Calculated properties

1. delafossite CuRhO2, temperature: 300: Boltzmann equation in the hybrid HSE06 κl,avg (HSE06, T = 300 K) 112.2 W m⁻¹ K⁻¹, lowest directional lattice thermal conductivity at 300 K from the Boltzmann transport equation with HSE06 100.79 W m⁻¹ K⁻¹, anisotropy factor κ_lat(max)/κ_lat(min) at T = 300 K from the BTE with the HSE06 hybrid functional 1.17, HSE06-BTE average phonon linewidth normalized by frequency at 300 K 0.35 %, wave-like tunneling fraction of κL at 300 K from the Boltzmann transport equation with HSE06 0.07 %